DFT results

- Y2PdPtGa4 [No. 38]: r2SCAN volume of the conventional unit cell (Z = 2) 293.0 Å³
- Cr3VAl4 [P4/mmm]: PBEsol volume of the conventional unit cell (Z = 1) 109.0 Å³
- GeC [No. 115]: LAK volume of the conventional unit cell (8 atoms) 104.7 Å³, volume per atom 13.09 Å³
- Y2CrAlC [No. 123]: r2SCAN volume of the conventional unit cell 97.40 Å³, number of formula units Z 1
- ordered Ta0.5Nb0.5Pd3 [No. 187]: HSE06 volume of the conventional unit cell 121.2 Å³, number of atoms in the cell 8, volume per atom 15.15 Å³
- MgAg4P2 [No. 136]: r2SCAN volume of the conventional unit cell 260.2 Å³, number of atoms in the cell 14, volume per atom 18.59 Å³
- InGa4AlSb6 [P3m1]: PBEsol volume of the conventional unit cell (Z = 1) 355.8 Å³
- (SF3)(BF4) [P213]: HSE06+D3 volume of the conventional unit cell (36 atoms) 528.1 Å³